## Pd$_3$Li$_2$Ge (space group P$\bar{3}$m1)
DFT-r2SCAN results
Pd-4d N(E$_F$) per eV per Pd atom: 0.50
Ge-4s N(E$_F$) per eV per Ge atom: 0.074
Ge-4p N(E$_F$) per eV per Ge atom: 0.88

## Hf3VSe8 (space group R-3m)
r²SCAN+rVV10 results
Hf-5d N(E$_F$) per eV per Hf atom: 0.058
V-3d N(E$_F$) per eV per V atom: 1.12
Se-4p N(E$_F$) per eV per Se atom: 0.22

## Tl$_4$Mg$_2$Na$_5$ (space group P2/m)
DFT-r2SCAN results
Tl-6s N(E$_F$) per eV per Tl atom: 0.075
Tl-6p N(E$_F$) per eV per Tl atom: 0.79

## MoRhIr4 (space group Cmmm)
DFT-r2SCAN results
Mo-4d N(E$_F$) per eV per Mo atom: 0.61
Rh-4d N(E$_F$) per eV per Rh atom: 0.50
Ir-5d N(E$_F$) per eV per Ir atom: 0.62

## ThAg2 (space group P6/mmm)
DFT-r2SCAN results
Th-6d N(E$_F$) per eV per Th atom: 0.80
Th-5f N(E$_F$) per eV per Th atom: 0.23
Ag-4d N(E$_F$) per eV per Ag atom: 0.032

## ZnIrZrSc (space group F$\bar{4}$3m)
DFT-r2SCAN results
Sc-3d N(E$_F$) per eV per Sc atom: 0.34
Zr-4d N(E$_F$) per eV per Zr atom: 0.71
Ir-5d N(E$_F$) per eV per Ir atom: 0.17
Zn-3d N(E$_F$) per eV per Zn atom: 0.010

## GaRuCoTi (space group F$\bar{4}$3m)
DFT-r2SCAN results
Ti-3d N(E$_F$) per eV per Ti atom: 0.035
Co-3d N(E$_F$) per eV per Co atom: 0.13
Ru-4d N(E$_F$) per eV per Ru atom: 0.078
Ga-4s N(E$_F$) per eV per Ga atom: 0.00
Ga-4p N(E$_F$) per eV per Ga atom: 0.008

## Rh$_3$Ce (space group Pm$\bar{3}$m)
DFT-r2SCAN results
Ce-5d N(E$_F$) per eV per Ce atom: 0.39
Ce-4f N(E$_F$) per eV per Ce atom: 0.32
Rh-4d N(E$_F$) per eV per Rh atom: 0.66

## ScTa5C5 (space group C2/m)
DFT-r2SCAN results
Sc-3d N(E$_F$) per eV per Sc atom: 0.14
Ta-5d N(E$_F$) per eV per Ta atom: 0.43
C-2p N(E$_F$) per eV per C atom: 0.12

## Mo$_3$TiAs$_4$ (space group Pm)
DFT-r2SCAN results
Ti-3d N(E$_F$) per eV per Ti atom: 1.00
Mo-4d N(E$_F$) per eV per Mo atom: 1.01
As-4s N(E$_F$) per eV per As atom: 0.015
As-4p N(E$_F$) per eV per As atom: 0.15

## Y3Rh9Sn3As2 (space group P-62m)
DFT-r2SCAN results
Y-4d N(E$_F$) per eV per Y atom: 0.37
Rh-4d N(E$_F$) per eV per Rh atom: 0.34
Sn-5s N(E$_F$) per eV per Sn atom: 0.084
Sn-5p N(E$_F$) per eV per Sn atom: 0.19
As-4s N(E$_F$) per eV per As atom: 0.072
As-4p N(E$_F$) per eV per As atom: 0.23

## AlBa$_4$Si$_3$ (space group Pmm2)
DFT-r2SCAN results
Ba-5d N(E$_F$) per eV per Ba atom: 0.36
Al-3p N(E$_F$) per eV per Al atom: 0.53
Si-3p N(E$_F$) per eV per Si atom: 0.094